formula; symmetry; case; method; median speed (heat carriers along the best direction) [km/s]; median lifetime (heat carriers along the best direction) [ps]
YPaSe4; C2/m, no. 12; at a temperature of 300 K; r²SCAN+rVV10; 1.9; 22
Mn2PdO6; C2/m, no. 12; at a temperature of 600 K; r²SCAN+U+rVV10; 3.8; 8.0